First-principles data

| crystal | symmetry | case | method | remark | result |
|---|---|---|---|---|---|
| AsBiLu₂ | R3̄m | (0001) in-plane biaxial strain of +2.4%, no out-of-plane cell relaxation | HISS | - | lowest optical phonon at the zone centre (negative if imaginary) 76.30 cm⁻¹ |
| Rh5Zn | P4/mmm | - | r2SCAN | - | lowest optical phonon at the zone centre (negative if imaginary) 88.73 cm⁻¹ |
| AlNaTe₂ | P4̄m2 | - | PET-MAD-S 1.6 (machine-learned potential) | - | lowest optical phonon at the zone centre (negative if imaginary) 56.60 cm⁻¹ |
| AuCuGeSe₄Zn | I4̄ | keeping the CuAuZnGeS₄ lattice | PBEsol | - | lowest optical phonon at the zone centre (negative if imaginary) -42.09 cm⁻¹ |
| Ga2Te5 | I4/m | +0.75% uniaxial strain along [100] | PBEsol | - | lowest optical phonon at the zone centre (negative if imaginary) 59.77 cm⁻¹ |
| ordered Zr₀.₅Ti₀.₅MoSi | P4mm | - | PBEsol | - | lowest optical phonon at the zone centre (negative if imaginary) 133.8 cm⁻¹ |
| Al₂Ba₃MoO₉ | P3̄m1 | - | PET-OMAD-S (machine-learned potential) | - | lowest optical phonon at the zone centre (negative if imaginary) 105.0 cm⁻¹ |
| Ag2ZnSiO4 | Pc | -0.5% uniaxial strain along [001] | PBEsol | - | lowest optical phonon at the zone centre (negative if imaginary) 38.75 cm⁻¹ |
| AlHfIrRu | F4̄3m | - | vdW-DF2 | - | lowest optical phonon at the zone centre (negative if imaginary) 152.8 cm⁻¹ |
| Ga4P2AsSb | P3m1 | +2% uniaxial strain along [1-100], other dimensions held | r2SCAN | - | lowest optical phonon at the zone centre (negative if imaginary) 44.70 cm⁻¹ |
| titanite-type CaGe₂O₅ | C2/c | - | SevenNet-0 (machine-learned potential) | - | lowest optical phonon at the zone centre (negative if imaginary) 78.87 cm⁻¹ |
| Mg2Ti4CN | P-3m1 | - | MACE-MPA-0 (machine-learned potential) | - | lowest optical phonon at the zone centre (negative if imaginary) 56.52 cm⁻¹ |
| In4AsP3 | Pm-3m | -1% uniaxial strain along [110] | PET-OMat-S (machine-learned potential) | - | lowest optical phonon at the zone centre (negative if imaginary) 27.15 cm⁻¹ |
| FHg | I4/mmm | P = 8 GPa | LDA | doubtful: it relaxed to a cell whose proportions differ from the given one's by over 8% | lowest optical phonon at the zone centre (negative if imaginary) 42.83 cm⁻¹ |
| Ag₂PbS₄Sr | I4̄2m | uniaxially strained by +0.75% along [100] | PBEsol | - | lowest optical phonon at the zone centre (negative if imaginary) 53.67 cm⁻¹ |
| Ti3MoMn4 | Fmmm | - | SevenNet-0 (machine-learned potential) | - | lowest optical phonon at the zone centre (negative if imaginary) 65.87 cm⁻¹ |
| CrMo₃TaZr | R3m | - | r2SCAN | - | lowest optical phonon at the zone centre (negative if imaginary) 129.9 cm⁻¹ |
| Cl₆LaRb₃ | C2/m | - | SevenNet-0 (machine-learned potential) | - | lowest optical phonon at the zone centre (negative if imaginary) 20.66 cm⁻¹ |
| LN-type O₃TiZn | - | uniaxially strained by +0.8% along [11̄00] | r2SCAN | - | lowest optical phonon at the zone centre (negative if imaginary) 125.9 cm⁻¹; mean electronic relative permittivity 5.521; long-wavelength refractive index (mean over directions) 2.350 |
| ordered Ga₀.₆Al₀.₄As₀.₂Sb₀.₈ | Imm2 | uniaxially strained by +0.75% along [010] | HSE06 | - | lowest optical phonon at the zone centre (negative if imaginary) 49.52 cm⁻¹ |
| Al₂CoFe₄ | R3̄m | - | MACE-MPA-0 (machine-learned potential) | - | lowest optical phonon at the zone centre (negative if imaginary) 149.3 cm⁻¹ |
| Ta2NbSnS8 | Pmm2 | on the lattice of Ta2NbVS8 | r2SCAN+D3(BJ) | - | lowest optical phonon at the zone centre (negative if imaginary) 27.34 cm⁻¹ |
| Au₂BaCdGa | I4̄m2 | - | PET-OMat-S (machine-learned potential) | - | lowest optical phonon at the zone centre (negative if imaginary) 38.70 cm⁻¹ |
| Se5S3 | P1 | at 2 GPa | PET-OMAD-S+D3(BJ) (machine-learned potential) | - | lowest optical phonon at the zone centre (negative if imaginary) 44.63 cm⁻¹ |
| Hf₂Sn | I4/mmm | - | HISS | - | lowest optical phonon at the zone centre (negative if imaginary) 146.7 cm⁻¹ |
| ordered ScSe₀.₅S₀.₅ | R3̄m | - | r2SCAN | - | lowest optical phonon at the zone centre (negative if imaginary) 165.8 cm⁻¹ |
| LaOsSi₃ | I4mm | under biaxial strain of -1% in the (001) plane | HSE06 | - | lowest optical phonon at the zone centre (negative if imaginary) 128.8 cm⁻¹ |
| Cd2Zn4SeTe5 | P3m1 | - | PBEsol | - | lowest optical phonon at the zone centre (negative if imaginary) 21.46 cm⁻¹; mean lattice thermal conductivity at 300 K 3.232 W/(m K); lattice thermal conductivity across the c axis at 300 K 3.534 W/(m K); mean lattice thermal conductivity at 300 K with a single isotope of each element 3.286 W/(m K) |
| AgCuPbSe₄Zn | I4̄ | - | PET-OMat-S (machine-learned potential) | - | lowest optical phonon at the zone centre (negative if imaginary) 44.57 cm⁻¹; mean lattice thermal conductivity at 300 K 2.409 W/(m K); lattice thermal conductivity across the c axis at 300 K 2.413 W/(m K); lattice thermal conductivity along the c axis at 300 K 2.400 W/(m K); mean lattice thermal conductivity at 300 K with a single isotope of each element 2.418 W/(m K) |
| CdLi₂Se₄Si | I4̄ | - | PET-MAD-S 1.6 (machine-learned potential) | - | lowest optical phonon at the zone centre (negative if imaginary) 59.65 cm⁻¹ |
| pyrite-type GeN₂ | - | under biaxial strain of +1% in the (001) plane | r2SCAN+D3(BJ) | - | lowest optical phonon at the zone centre (negative if imaginary) 222.7 cm⁻¹; mean electronic relative permittivity 6.757; long-wavelength refractive index (mean over directions) 2.599 |
| AgBeNaSe₄Si | I4̄ | -2.4% [110] uniaxial strain, lateral dimensions fixed | r2SCAN | - | lowest optical phonon at the zone centre (negative if imaginary) 38.13 cm⁻¹; mean electronic relative permittivity 5.924; long-wavelength refractive index (mean over directions) 2.434 |